Simulation summary

According to r2SCAN meta-GGA, a complex of a molybdenum atom occupying a tungsten lattice site and a phosphorus atom occupying a selenium lattice site in 2H-Se2W has a transition level above valence band (0/-1) of 0.07 eV.
At the r2SCAN with HSE06 band edges level, hydrogen at an interstitial site in monoclinic CaGe4O9 (C2) shows a transition level above valence band (+1/-1) of 4.20 eV and a transition level below conduction band (+1/-1) of 0.97 eV.
At the HSE06 hybrid DFT level, a vacancy on the bismuth sublattice in monoclinic B4BaBi2O10 (P2_1/c) (site multiplicity 4, Wyckoff letter e, coordinates 0.27 0.65 0.63) shows a transition level above valence band (+2/+1) of 0.46 eV, a transition level below conduction band (+2/+1) of 4.24 eV, a transition level above valence band (+1/-1) of 1.27 eV, a transition level below conduction band (+1/-1) of 3.43 eV, a transition level above valence band (-1/-3) of 1.69 eV and a transition level below conduction band (-1/-3) of 3.01 eV.
According to r2SCAN with HSE06 band edges, an aluminum atom occupying a silicon lattice site in tetragonal GeS4Si (I-4) (remark: further charges may be stable) has a transition level above valence band (0/-1) of 0.90 eV and a transition level below conduction band (0/-1) of 2.68 eV.
At the r2SCAN with HSE06 band edges level, hydrogen at an interstitial site in monoclinic BaP3Pt2 (P2_1/c) shows a transition level above valence band (+1/0) of 0.46 eV and a transition level below conduction band (+1/0) of 0.01 eV.
According to r2SCAN with HSE06 band edges, a sulfur atom occupying a fluorine lattice site in orthorhombic F3Y (Pnma) (4c position, (x, y, z) = (0.48, 0.25, 0.91)) (remark: further charges may be stable) has a transition level above valence band (+3/+2) of 2.72 eV, a transition level below conduction band (+3/+2) of 7.53 eV, a transition level above valence band (+2/+1) of 2.86 eV, a transition level below conduction band (+2/+1) of 7.39 eV, a transition level above valence band (+1/0) of 3.35 eV and a transition level below conduction band (+1/0) of 6.90 eV.
According to HSE06 hybrid DFT, a nitrogen atom occupying an oxygen lattice site in β-O7P2Zn2 (2c position, (x, y, z) = (0, 0, 0.5)) has a transition level above valence band (+1/0) of 0.10 eV, a transition level below conduction band (+1/0) of 5.83 eV, a transition level above valence band (0/-1) of 1.67 eV and a transition level below conduction band (0/-1) of 4.26 eV.
According to r2SCAN with HSE06 band edges, a sulfur interstitial in orthorhombic Cu2S3Si (Cmc2_1) (remark: further charges may be stable) has a transition level above valence band (0/-2) of 1.69 eV and a transition level below conduction band (0/-2) of 0.70 eV.
According to r2SCAN with HSE06 band edges, a vacancy on the tin sublattice in tetragonal O3SnSr has a transition level above valence band (+1/0) of 1.27 eV, a transition level below conduction band (+1/0) of 2.21 eV, a transition level above valence band (0/-1) of 1.78 eV and a transition level below conduction band (0/-1) of 1.70 eV.
According to r2SCAN with HSE06 band edges, an aluminum atom occupying a silicon lattice site in rhombohedral O25P6Si5 (R-3) (6c position, (x, y, z) = (0, 0, 0.43)) (remark: further charges may be stable) has a transition level above valence band (0/-1) of 1.72 eV and a transition level below conduction band (0/-1) of 6.12 eV.
According to r2SCAN+rVV10 with HSE06 band edges, I vacancy in RbMgAsI6 (P312) has a transition level above valence band (+1/0) of 1.55 eV, a transition level below conduction band (+1/0) of 1.67 eV, a transition level above valence band (0/-1) of 2.29 eV and a transition level below conduction band (0/-1) of 0.92 eV.
According to HSE06 hybrid DFT, a tin atom occupying an indium lattice site in tetragonal Ag2AlInSe4 (I-4) has a transition level above valence band (+1/0) of 1.44 eV and a transition level below conduction band (+1/0) of 0.17 eV.
At the r2SCAN+rVV10 with HSE06 band edges level, a vacancy on the potassium sublattice in tetragonal AsKLi2Se4 (I-42m) (remark: further charges may be stable) shows a transition level above valence band (0/-1) of 0.66 eV and a transition level below conduction band (0/-1) of 1.13 eV.
According to HSE06 hybrid DFT, a complex of an aluminum substitutional and a tin substitutional in Si-I (remark: Al_Si–Sn_Si(+1) may not be converged; Al_Si–Sn_Si(0) may not be converged; at or just beyond a band edge in HSE06) has a transition level above valence band (+1/0) of -0.04 eV and a transition level below conduction band (+1/0) of 1.18 eV.
At the HSE06 hybrid DFT level, a tungsten atom occupying a niobium lattice site in orthorhombic Cu3NbS2Se2 (Cmm2) (remark: further charges may be stable) shows a transition level above valence band (+1/0) of 1.50 eV and a transition level below conduction band (+1/0) of 0.82 eV.
According to r2SCAN+rVV10 with HSE06 band edges, Sb vacancy in InGaAlSb3 (Imm2) (site 2b at 0 0.5 0.91) (remark: further charges may be stable) has a transition level above valence band (+1/-1) of 0.30 eV, a transition level below conduction band (+1/-1) of 0.65 eV, a transition level above valence band (-1/-2) of 0.74 eV and a transition level below conduction band (-1/-2) of 0.21 eV.